First-principles data

At the DFT-r2SCAN level, Fe2NiCu (Pmmm) shows a Fe 3d PDOS at EF (states/eV/Fe atom) of 0.49, a Ni 3d PDOS at EF (states/eV/Ni atom) of 0.37 and a Cu 3d PDOS at EF (states/eV/Cu atom) of 0.14.
According to DFT-r2SCAN, orthorhombic Ca5Mg2Ga (#55) has a Ca 3d PDOS at EF (states/eV/Ca atom) of 0.64, a Ga 4s PDOS at EF (states/eV/Ga atom) of 0.019 and a Ga 4p PDOS at EF (states/eV/Ga atom) of 0.72.
According to DFT-r2SCAN, hexagonal AcCd5 (#191) has an Ac 6d PDOS at EF (states/eV/Ac atom) of 0.89, an Ac 5f PDOS at EF (states/eV/Ac atom) of 0.15 and a Cd 4d PDOS at EF (states/eV/Cd atom) of 0.006.
According to DFT-r2SCAN, VNi2PdPt (P21/m) has a V 3d PDOS at EF (states/eV/V atom) of 1.06, a Ni 3d PDOS at EF (states/eV/Ni atom) of 0.65, a Pd 4d PDOS at EF (states/eV/Pd atom) of 0.36 and a Pt 5d PDOS at EF (states/eV/Pt atom) of 0.36.
At the DFT-r2SCAN level, orthorhombic LaRhAu (#51) shows a La 5d PDOS at EF (states/eV/La atom) of 0.55, a La 4f PDOS at EF (states/eV/La atom) of 0.055, a Rh 4d PDOS at EF (states/eV/Rh atom) of 0.63 and an Au 5d PDOS at EF (states/eV/Au atom) of 0.094.
At the DFT-r2SCAN level, L12 Mn3Sb shows a Mn 3d PDOS at EF (states/eV/Mn atom) of 0.79, a Sb 5s PDOS at EF (states/eV/Sb atom) of 0.018 and a Sb 5p PDOS at EF (states/eV/Sb atom) of 0.14.
At the DFT-r2SCAN level, hexagonal Pt3AgB (#187) shows a Pt 5d PDOS at EF (states/eV/Pt atom) of 0.35, an Ag 4d PDOS at EF (states/eV/Ag atom) of 0.050 and a B 2p PDOS at EF (states/eV/B atom) of 0.14.
At the DFT-r2SCAN level, tetragonal Ba2PdZn4Si3 (#115) shows a Ba 5d PDOS at EF (states/eV/Ba atom) of 0.26, a Pd 4d PDOS at EF (states/eV/Pd atom) of 0.17, a Zn 3d PDOS at EF (states/eV/Zn atom) of 0.012 and a Si 3p PDOS at EF (states/eV/Si atom) of 0.38.